r²SCAN gives SrSc3As3 (space group C2/m) a volume of the unit cell of 1330 Å³ and a number of formula units Z of 8.

MACE-MPA-0 (machine-learned potential) predicts that SnGeSi10 (space group Cm) has a volume of the unit cell of 524.3 Å³, a number of atoms in the cell of 24 and a volume per atom of 21.85 Å³.

GGA-PBE predicts that Sn4Ge3C (space group P-43m) has a volume of the unit cell (Z = 1) of 208.1 Å³.

r²SCAN gives hcp Rh (space group P63/mmc) a volume of the unit cell of 27.63 Å³ and a number of atoms in the cell of 2.

GGA-PBE predicts that SrCr2Ga2 (space group F222) has a volume of the unit cell of 906.0 Å³ and a number of atoms in the cell of 40.

r2SCAN+D4 predicts that Zr3TaSe8 (space group R-3m) has a volume of the unit cell (hexagonal axes, 36 atoms) of 919.1 Å³.

rVV10 predicts that Cd3GeI8 (space group R-3m) has a volume of the unit cell (hexagonal axes, 36 atoms) of 1324 Å³.

r2SCAN+U predicts that Li6FeV(CO3)2(PO4)2 (space group Pm) has a volume of the unit cell of 266.2 Å³ and a number of atoms in the cell of 26.

LDA predicts that NbMo2 (space group Fd-3m) has a volume of the unit cell of 396.2 Å³ and a number of atoms in the cell of 24.

r²SCAN gives AgCoP (space group F-43m) a volume of the unit cell (Z = 4) of 183.2 Å³.

PET-OMAD-S (machine-learned potential) gives GeSiO4 (space group Cmmm) a volume of the unit cell of 103.4 Å³, a number of formula units Z of 2 and a volume per atom of 8.616 Å³.

r²SCAN predicts that Co3Pd5 (space group P4/mmm) has a volume of the unit cell of 109.0 Å³, a number of formula units Z of 1 and a volume per atom of 13.62 Å³.

r²SCAN predicts that Ti6IrIn (space group Pm-3) has a volume of the unit cell (8 atoms) of 133.5 Å³.

GFN1-xTB (tight binding) gives Si3C5 (space group Cm) (remark: doubtful: it relaxed to a cell whose proportions differ from the given one's by over 8%) a volume of the unit cell of 171.1 Å³ and a number of formula units Z of 2.

r²SCAN gives Sc2In2As3N (space group I4/mmm) a volume of the unit cell (Z = 2) of 316.6 Å³.

PET-OMat-S (machine-learned potential) gives FeCo3S8 (space group R-3) a volume of the unit cell (hexagonal axes, Z = 3) of 494.3 Å³ and a volume per atom of 13.73 Å³.

PET-OMat-S (machine-learned potential) gives Co2NiSi6 (space group P-3m1) a volume of the unit cell of 116.0 Å³ and a number of formula units Z of 1.

r²SCAN gives ScCrH4 (space group P4/mmm) a volume of the unit cell of 46.68 Å³ and a number of atoms in the cell of 6.

r2SCAN+rVV10 gives RbInAs (space group P21/c) a volume of the unit cell (Z = 4) of 391.0 Å³.

PET-OMat-S (machine-learned potential) predicts that ZnSb2O6 (space group P-31m) has a volume of the unit cell (Z = 1) of 109.7 Å³.

MACE-MPA-0 (machine-learned potential) predicts that rutile VO2 (remark: doubtful: it relaxed to a cell whose proportions differ from the given one's by over 8%) has a volume of the unit cell (6 atoms) of 62.06 Å³ and a volume per atom of 10.34 Å³.

r²SCAN gives Sr11Cu12MgSc12Se36 (space group Imm2) a volume of the unit cell (144 atoms) of 3256 Å³.

r2SCAN+rVV10 gives NaAcTl2 (space group Fm-3m) a volume of the unit cell (16 atoms) of 489.1 Å³ and a volume per atom of 30.57 Å³.

r²SCAN predicts that TaCoCuAl (space group Pmm2) has a volume of the unit cell (Z = 1) of 54.21 Å³.

r²SCAN gives InBi2S4 (space group Pbam) a volume of the unit cell (Z = 2) of 346.9 Å³ and a volume per atom of 24.78 Å³.

HSE06 gives KRb3Cl8F4 (space group I4/mmm) a volume of the unit cell (32 atoms) of 870.6 Å³.

r²SCAN predicts that Na2CaBi2Nb4O15 (space group Cmc21) has a volume of the unit cell (96 atoms) of 1230 Å³.

HSEsol predicts that Rb24BaCd7I40 (space group I-4m2) has a volume of the unit cell of 6369 Å³ and a number of atoms in the cell of 144.

GGA-PBE gives WGeSiO6 (space group P2) a volume of the unit cell of 148.1 Å³ and a number of formula units Z of 1.

r2SCAN+rVV10 gives RbSbSeS (space group P-1) a volume of the unit cell (8 atoms) of 267.0 Å³.

EAM (force field) predicts that Pd5Ag (space group P4/mmm) has a volume of the unit cell (Z = 1) of 90.43 Å³.

GGA-PBEsol predicts that Sr3NbTi2O9 (space group P4/mmm) has a volume of the unit cell of 183.3 Å³ and a number of formula units Z of 1.